First-principles data

| Crystal | Symmetry | Theory | Remark | Result |
|---|---|---|---|---|
| CuNaF₅ | #15 | r²SCAN shifted to the HSE06 gap | - | n(0) 2.13; optical permittivity ε_opt 4.53; refractive index at 589 nm 2.75; birefringence in the long-wavelength limit 0.773; birefringence at a wavelength of 589 nm 1.898; photon energy hν at the 1 per micron onset of direct absorption 2.50 eV |
| Y₅SbTe₄ | #139 | r²SCAN+rVV10 | metallic, and in good metals electrons carry most of the heat | bulk-to-shear modulus ratio 2.33; longitudinal elastic wave velocity (vl) 4.08 km/s; transverse speed of sound 2.13 km/s; mean acoustic wave velocity 2.38 km/s; ΘD 231 K; lower limit of lattice thermal conductivity 0.49 W/mK |
| MgFeV(P2O7)2 | P1 | r²SCAN+U | - | mean Bader charge on magnesium atoms 1.79 e; mean Bader charge on iron atoms 2.03 e; mean Bader charge on vanadium atoms 2.09 e; mean Bader charge on phosphorus atoms 3.89 e; mean Bader charge on oxygen atoms -1.53 e |
| W3MoC3 | P63mc | r2SCAN | - | current spin polarisation (positive for majority spin) 0.00 %; smallest principal plasma frequency 1.36 eV; intraband plasma frequency maximised over crystal directions 3.83 eV; resistivity × mean free path (ρλ) 20.8 10⁻¹⁶ Ω m²; resistivity–mean free path product along the most favorable axis 14.8 10⁻¹⁶ Ω m²; product of bulk resistivity and mean free path along the least favourable axis 107.9 10⁻¹⁶ Ω m² |